* Y2C6Te3 (space group P-3m1): r2SCAN meta-GGA volume of the unit cell 237.7 Å³, number of formula units Z 1